Simulation summary

Within r2SCAN with spin–orbit coupling, orthorhombic TiPdP in Pnma, orthorhombic is found to have an orbital moments (spins along a, Pd) of 0.004 μB, an orbital moments (spins along c, Ti) of 0.000 μB and an orbital moments (spins along c, Pd) of 0.004 μB.

Within r²SCAN, orthorhombic NaZnSiO3(OH) in P2_12_12_1, orthorhombic (at 300 K) is found to have a frequency below which heat is carried (50%) of 56 cm-1 and a frequency below which heat is carried (90%) of 113 cm-1.

Within r²SCAN, monoclinic Ba2PdAu in P2_1/m, monoclinic is found to have a shear modulus of 14.7 GPa, a Young's modulus of 38.5 GPa, a Poisson ratio of 0.31, a density of 7.43 g/cm³, a hydrostatic bulk modulus of 33.0 GPa and a universal anisotropy index of 0.24.

orthorhombic Zn2Ga in Pnma, orthorhombic was studied in r²SCAN, where its resistivity times mean free path along worst axis equals 17.8 ×10⁻¹⁶ Ω m².

Within HSE, monoclinic NaHg2GaF8 in P2/m, monoclinic is found to have a calculated band gap of 3.87 eV.

anti-Ruddlesden-Popper Sr4P2O was studied in r2SCAN+rVV10, where its bulk modulus equals 56 GPa.

Within r²SCAN, monoclinic RbSnPO4 in P2_1/m, monoclinic is found to have an electrons per atom (filled shells, Rb 4p) of 6.0, a band centre from the valence band top (filled shells, Rb 4p) of -9.15 eV, an electrons per atom (filled shells, Sn 5s) of 1.6, a band centre from the valence band top (filled shells, Sn 5s) of -3.49 eV, an electrons per atom (filled shells, Sn 5p) of 1.2 and a band centre from the valence band top (filled shells, Sn 5p) of -2.75 eV.

K3AgCr2O8 in P-3m1 was studied in r²SCAN, where its mean Bader charge (K) equals 0.88 e, its mean Bader charge (Ag) equals 0.83 e, its mean Bader charge (Cr) equals 2.16 e and its mean Bader charge (O) equals -0.97 e.